Simulation summary

When C1 F1 La1 in No. 12 is calculated with r²SCAN, the Drude plasma frequency is 3.78 eV, the rms electron group velocity at E_F is 5.96 ×10⁵ m/s, the ρ_0 × λ is 22.1 ×10⁻¹⁶ Ω m², the ω_p,min is 0.80 eV, the ω_p,max is 5.58 eV and the ρλ product along the best axis is 10.7 ×10⁻¹⁶ Ω m². When holes in SrGa2O4 in P21/c is calculated with r2SCAN+SOC (remark: The holes are so heavy that they may hop rather than move in bands, which the calculation assumes), the S at carrier concentration 1e+18 cm⁻³ and T = 600 K is 833 μV/K, the S at carrier concentration 1e+19 cm⁻³ and T = 600 K is 635 μV/K, the S at carrier concentration 1e+20 cm⁻³ and T = 600 K is 437 μV/K and the S at carrier concentration 1e+21 cm⁻³ and T = 600 K is 242 μV/K. When the Pt(100)–1L-h-BN interface is calculated with r2SCAN+rVV10, the work of adhesion W_adh for rigid separation is 0.508 J/m^2, the equilibrium interlayer distance d_eq is 3.17 angstrom, the work function Φ of the contact is 5.817 eV and the sheet-induced vacuum level shift is -0.916 eV. We ran r2SCAN+U and HSE06 on Ca5 Fe1 O6 in No. 12 and found that its maximum polar-mode LO frequency ω_LO is 602 cm-1. We ran r2SCAN+rVV10 and r2SCAN on AgInGeSe4 in I-4 and found that its Raman shift of the strongest line is 172 cm-1, its percent area of the most intense Raman band is 30, its Raman scattering efficiency S of the strongest mode is 6500 ×10⁻⁹ per cm per sr, its spectrally integrated Raman efficiency (all bands) is 21000 ×10⁻⁹ per cm per sr and its ⟨ε_∞⟩ is 7.88. When Ca2 La1 Nb1 O6 in No. 146 is calculated with r²SCAN, the hole effective mass in the ab plane is 4.5 m_0 and the m_h* (∥ c) is 5.2 m_0. When Al1 Ti2 V2 in No. 12 is calculated with r²SCAN, the average Bader volume of Ti is 13.0 Å^3, the average Bader volume of V is 16.0 Å^3 and the average Bader volume of Al is 20.3 Å^3. When N1 Te1 Zr2 in No. 194 is calculated with HSE06, the DOS near E_F (about ±0.2 eV) is 0.332 states/eV per atom.